Q: What does r2SCAN give for YPd₂In in No. 194?
A: The unit cell volume is 161.6 Å³, the number of atoms in the cell is 8 and the volume per atom is 20.20 Å³.

Q: What does PBE+D3(BJ) give for NbSe2 in P63/mmc?
A: The unit cell volume (6 atoms) is 127.5 Å³.

Task: estimate the r2SCAN+rVV10 result for Ir2Te3Se3 in R-3.
Answer: unit cell volume (hexagonal axes) 1174 Å³ and number of formula units Z 6

Task: estimate the r2SCAN result for H-phase Ti₂AlC.
Answer: unit cell volume 110.8 Å³, number of formula units Z 2 and volume per atom 13.86 Å³